First-principles data

## BaAu2 (P6/mmm)
PBEsol with spin–orbit coupling results
ħΩ_p: 4.2 eV
r.m.s. band velocity at the Fermi level: 0.73 ×10⁶ m/s
sum of the spin-up and spin-down DOS at the Fermi energy: 0.34 per eV per atom
electron-phonon coupling strength: 0.30
electron–phonon transport coupling constant λ_tr: 0.29
median phonon energy weighted by α_tr²F(ω)/ω: 5.8 meV

## Nb2Te (P4/nmm)
r2SCAN results
ħΩ_p: 2.3 eV
r.m.s. band velocity at the Fermi level: 0.22 ×10⁶ m/s
sum of the spin-up and spin-down DOS at the Fermi energy: 0.93 per eV per atom
electron-phonon coupling strength: 1.07
electron–phonon transport coupling constant λ_tr: 1.14
median phonon energy weighted by α_tr²F(ω)/ω: 12 meV

## Heusler SnHfNi2
r2SCAN results
ħΩ_p: 4.1 eV
r.m.s. band velocity at the Fermi level: 0.47 ×10⁶ m/s
sum of the spin-up and spin-down DOS at the Fermi energy: 0.45 per eV per atom
electron-phonon coupling strength: 0.52
electron–phonon transport coupling constant λ_tr: 0.56
median phonon energy weighted by α_tr²F(ω)/ω: 9.4 meV

## C14 Laves phase Tc2Zr
r2SCAN results
ħΩ_p: 4.0 eV
r.m.s. band velocity at the Fermi level: 0.34 ×10⁶ m/s
logarithmic average phonon frequency ω_log: 14 meV
ħω̄_2: 16 meV
product λ⟨ω²⟩ of electron-phonon coupling strength and mean-square phonon energy: 320 meV²
median phonon energy weighted by α²F(ω)/ω: 15 meV